silicon(IV) oxide (SiO2) (space group Cmce) | r²SCAN | ΔHf: -3.00 eV/atom; vs experiment: SiO2 (alpha quartz, P3121): formation enthalpy = -910.7 kJ/mol (single crystal, 298.15 K)
iron germanide (Fe3Ge) (space group Pm-3m), Be-for-Fe substitution (Be_{Fe}), 1/24 substitution | r²SCAN (remark: doubtful) | total magnetization of the cell: 61.13 μ_B
Sc4In2YN7 (space group R3m) | PBEsol | electron effective mass m*: 0.47 m_0
strontium nickel rhodium oxide (Sr2NiRhO6) (space group Fm-3m) | r2SCAN+U | Curie–Weiss temperature: 199 K